DFT results

formula, symmetry, theory, energy of formation [eV/atom]
monoclinic Tm2GeTe4, P2/c, r²SCAN+rVV10, -1.2